First-principles data

KCdB3O6 (C2/c)
functional: r2SCAN
E_hull: 15 meV/atom
atomisation energy per atom: 5.76 eV atom⁻¹
density ρ: 3.26 g/cc

C12H18O5 (P-1)
functional: r²SCAN+rVV10
E_hull: 247 meV/atom
atomisation energy per atom: 4.54 eV atom⁻¹
density ρ: 1.46 g/cc